The 119Sn Mössbauer spectrum of CoPt9Sn2 (space group P4/mmm) was studied in DFT (r2SCAN), where its Sn isomer shift relative to CaSnO₃ or SnO₂ equals 1.43 mm/s, its Mössbauer quadrupole splitting of tin equals -0.10 mm/s, its EFG tensor eigenvalue V_zz for Sn equals 1.21 ×10²¹ V/m² and its tin electric field gradient (EFG) asymmetry parameter equals 0.00.